Computed values

Within PBEsol+DMFT, trigonal hafnium molybdenum vanadium nitride HfMo₃V₂N₆ (P3m1) is found to have a Sommerfeld parameter γ of 21.04 mJ/(mol K²). Ti4Ni15Cu (P4/mmm) was studied in DFT-r2SCAN, where its hull distance equals 19 meV per atom, its cohesive energy equals 4.97 eV atom⁻¹, its density of states at the Fermi energy equals 0.34 per eV per atom, its γ_band equals 16.2 mJ/(mol K²) and its mass density equals 8.38 g cm⁻³. monoclinic CaCuGeO₄·H₂O (P2₁/c) was studied in DFT-r2SCAN, where its CV,m at 50 K equals 21 J/(mol K), its CV,m at 100 K equals 67 J/(mol K), its CV,m at 200 K equals 127 J/(mol K), its CV,m at 298 K equals 161 J/(mol K), its CV,m at 600 K equals 206 J/(mol K) and its CV,m at 1000 K equals 225 J/(mol K). Within PBEsol+DMFT, orthorhombic tungsten niobium oxide WNb₂O₆ (C222) is found to have a Sommerfeld parameter γ of 21.042 mJ/(mol K²). Within DFT-r2SCAN, tetragonal Sr₂AgIn₃Ga₄ intermetallic (P4̄m2) is found to have a hull distance of 48 meV per atom, a cohesive energy of 2.90 eV atom⁻¹, a density of states at the Fermi energy of 0.30 per eV per atom, a γ_band of 7.0 mJ/(mol K²) and a mass density of 6.27 g cm⁻³. cubic Nb₆PdAu intermetallic (Pm3̄) was studied in DFT-PBEsol, where its average linear thermal expansion coefficient at 300 K equals 7.061 10⁻⁶/K, its average Grüneisen parameter at 300 K equals 1.784, its heat capacity Cp at 300 K equals 199.84 J/(mol K) and its S_298.15 equals 292.88 J/(mol K). BaW6O18 (P6mm) was studied in r²SCAN+U, where its hull distance equals 18 meV per atom, its density of states at the Fermi energy equals 0.11 per eV per atom, its γ_band equals 6.5 mJ/(mol K²) and its mass density equals 7.06 g cm⁻³. Within DFT-r2SCAN, tetragonal Sc₂MoAg intermetallic (P4/mmm) is found to have a hull distance of 141 meV per atom, a cohesive energy of 4.14 eV atom⁻¹, a density of states at the Fermi energy of 0.81 per eV per atom, a γ_band of 7.60 mJ/(mol K²) and a mass density of 6.39 g cm⁻³. Within DFT-r2SCAN, CoNi2Ir8 (C2/m) is found to have a hull distance of 27 meV per atom, a cohesive energy of 6.44 eV atom⁻¹, a density of states at the Fermi energy of 0.94 per eV per atom, a γ_band of 24.4 mJ/(mol K²), a mass density of 19.36 g cm⁻³ and a formation energy with SOC of 0.010 eV atom⁻¹. trigonal cesium silver cobalt chloride Cs₃Ag₂CoCl₉ (P3̄m1) was studied in r²SCAN+U+rVV10, where its hull distance equals 28 meV per atom, its density of states at the Fermi energy equals 0.27 per eV per atom, its γ_band equals 9.4 mJ/(mol K²) and its mass density equals 4.24 g cm⁻³. ζ-Ti₄N₃ was studied in DFT-r2SCAN, where its vibrational entropy at 50 K equals 2.1 J/(mol K), its vibrational entropy at 100 K equals 15.4 J/(mol K), its vibrational entropy at 200 K equals 62.3 J/(mol K), its vibrational entropy at 298 K equals 108.5 J/(mol K), its vibrational entropy at 600 K equals 212.1 J/(mol K) and its vibrational entropy at 1000 K equals 296.8 J/(mol K). tetragonal SrAuGa₆ intermetallic (P4/mmm) was studied in DFT-r2SCAN, where its hull distance equals 0.0 meV per atom, its cohesive energy equals 3.17 eV atom⁻¹, its density of states at the Fermi energy equals 0.29 per eV per atom, its γ_band equals 5.44 mJ/(mol K²), its mass density equals 7.24 g cm⁻³ and its formation energy with SOC equals -0.400 eV atom⁻¹.